Calculated properties

r²SCAN gives cubic Ga12RuTb4 (space group Im-3m, no. 229) a ΔH_f of -0.63 eV per atom.

r2SCAN+U+rVV10 predicts that rhombohedral CrInTl2Cl6 (space group R-3, no. 148) has a ΔH_f of -1.22 eV per atom.